First-principles data

Formula & Symmetry & Theory & Average Bader volume per Ba atom [Å^3] & Average Bader volume per Sr atom [Å^3] & Average Bader volume per Ca atom [Å^3] & Average Bader volume per Cl atom [Å^3] \\
\hline
BaSrCa$_{2}$Cl$_{8}$ & P2/m, no. 10 & r²SCAN+rVV10 & 27.1 & 18.8 & 13.6 & 36.1 \\